First-principles data

DFT (r2SCAN) gives ullmannite-type BiIrTe a magnetic moment per atom of 0.00 μB/atom.
DFT (r2SCAN) predicts that tetragonal copper manganese selenide (Cu3MnSe4) [I-42m, #121] has a magnetic moment per atom of 0.27 μB/atom.